tetragonal InGaSb2(001) [zincblende (100)]/cubic BaSnO3(100) | r2SCAN+rVV10 with HSE06 band edges | valence band offset (film relative to the substrate): 3.13 eV | conduction band offset (film relative to the substrate): 0.656 eV
Pm-3m SrTiO3(100) on R-3m YOF(0001) | r2SCAN+rVV10 with HSE06 band edges | valence band offset (film relative to the substrate): 0.566 eV | conduction band offset (film relative to the substrate): -2.76 eV
Pnma BeAl2O4(101) on Fd-3m Si(100) | r2SCAN+rVV10 with HSE06 band edges | valence band offset (film relative to the substrate): -4.23 eV | conduction band offset (film relative to the substrate): 3.06 eV
P42/mnm GeO2(100) on I41/amd Mg2NF(001) | r2SCAN+rVV10 with HSE06 band edges | valence band offset (film relative to the substrate): -2.07 eV | conduction band offset (film relative to the substrate): -1.99 eV
orthorhombic K2Se3(010)/cubic Si(100) | r2SCAN+rVV10 with HSE06 band edges | valence band offset (film relative to the substrate): -0.554 eV | conduction band offset (film relative to the substrate): -0.186 eV
P21 Te2O5(001) on P42/mnm MgF2(101) | r2SCAN+rVV10 with HSE06 band edges | valence band offset (film relative to the substrate): 2.39 eV | conduction band offset (film relative to the substrate): -3.91 eV
orthorhombic SiSe2(110)/cubic AlP(110) | r2SCAN+rVV10 with HSE06 band edges | valence band offset (film relative to the substrate): -0.892 eV | conduction band offset (film relative to the substrate): -0.501 eV
monoclinic Cu2SiSe3(010)/cubic RbF(100) | r2SCAN+rVV10 with HSE06 band edges | valence band offset (film relative to the substrate): 1.82 eV | conduction band offset (film relative to the substrate): -4.50 eV
hexagonal BN(0001)/cubic NaF(100) | r2SCAN+rVV10 with HSE06 band edges | valence band offset (film relative to the substrate): 1.37 eV | conduction band offset (film relative to the substrate): -1.95 eV
P63/mmc InSe(0001) on P-3m1 SrZn2P2(0001) | r2SCAN+rVV10 with HSE06 band edges | valence band offset (film relative to the substrate): -1.26 eV | conduction band offset (film relative to the substrate): -1.58 eV
cubic GaAs(110)/tetragonal AlGaAs2(100) [zincblende (110)], lattice match 3 | r2SCAN+rVV10 with dielectric-dependent hybrid r2SCAN band edges (remark: this method missed its lab check) | valence band offset (film relative to the substrate): 0.30 eV | conduction band offset (film relative to the substrate): -0.21 eV; vs observed: the interface of GaAs with Al0.5Ga0.5As: valence band offset = 0.21 eV (in size, optical)
F-43m InP(110) on P4mm BaTiO3(100) | r2SCAN+rVV10 with HSE06 band edges | valence band offset (film relative to the substrate): 1.97 eV | conduction band offset (film relative to the substrate): 0.07 eV
F-43m AlP(100) on I-42m Ag2ZnSnS4(001) | r2SCAN+rVV10 with HSE06 band edges | valence band offset (film relative to the substrate): 0.831 eV | conduction band offset (film relative to the substrate): 1.77 eV
P42/mnm FeGa3(111) on Pnma MgB4(100) | r2SCAN+rVV10 with HSE06 band edges | valence band offset (film relative to the substrate): -1.15 eV | conduction band offset (film relative to the substrate): -0.90 eV
rhombohedral BaTiF6(01-12)/columbite MgNb2O6(010) | r2SCAN+rVV10 with HSE06 band edges | valence band offset (film relative to the substrate): -2.13 eV | conduction band offset (film relative to the substrate): -0.670 eV
monoclinic Ag2SiS3(001)/cubic CdTe(100) | r2SCAN+rVV10 with HSE06 band edges | valence band offset (film relative to the substrate): -0.99 eV | conduction band offset (film relative to the substrate): 0.22 eV
C2/m As2Te3(100) on Amm2 BaTiO3(100) | r2SCAN+rVV10 with HSE06 band edges | valence band offset (film relative to the substrate): 2.10 eV | conduction band offset (film relative to the substrate): -0.75 eV
Fd-3m Si(100) on F-43m InP(100) | r2SCAN+rVV10 with HSE06 band edges | valence band offset (film relative to the substrate): 0.419 eV | conduction band offset (film relative to the substrate): 0.153 eV; vs observed: the interface of Si with InP: valence band offset = 0.57 eV (Si's edge is the higher, (110) face, amorphous Si on InP(110), photoemission), conduction band offset = 0.41 eV (Si's edge is the higher, (110) face, amorphous Si on InP(110), staggered gaps, photoemission)
tetragonal InGaAs2(112) [zincblende (110)]/tetragonal CuInSe2(110), lattice match 2 | DFT-HSE06 (remark: not checked against measurements) | valence band offset (film relative to the substrate): 0.27 eV | conduction band offset (film relative to the substrate): 0.12 eV
rhombohedral BaSiF6(11-20)/hexagonal MoSe2(0001) | r2SCAN+rVV10 with HSE06 band edges | valence band offset (film relative to the substrate): -4.95 eV | conduction band offset (film relative to the substrate): 3.97 eV
orthorhombic SrGa2Te4(010)/α-GaGeTe(0001) | r2SCAN+rVV10 with HSE06 band edges | valence band offset (film relative to the substrate): 0.227 eV | conduction band offset (film relative to the substrate): 0.270 eV
P-3m1 SrZn2P2(0001) on Fd-3m C(110) | r2SCAN+rVV10 with HSE06 band edges | valence band offset (film relative to the substrate): 0.11 eV | conduction band offset (film relative to the substrate): -3.75 eV
I-42m Cu2ZnGeSe4(001) on Pmc21 AlInN2(010) [wurtzite (10-10)], fit 2 | r2SCAN+rVV10 with HSE06 band edges | valence band offset (film relative to the substrate): 0.904 eV | conduction band offset (film relative to the substrate): -0.815 eV
cubic AlAs(110)/cubic SiGe(110), lattice match 2 | r2SCAN+rVV10 (remark: this method missed its lab check) | valence band offset (film relative to the substrate): -0.85 eV | conduction band offset (film relative to the substrate): 0.14 eV